Computed values

Within r2SCAN with HSE06 band edges, a Be self-interstitial (Be_i) in MgBeS2 in I-42d, no. 122 is found to have an unpaired electron count at charge +2 of 0.00, an unpaired electron count at charge +1 of 1 and an unpaired electron count at charge 0 of 0.00.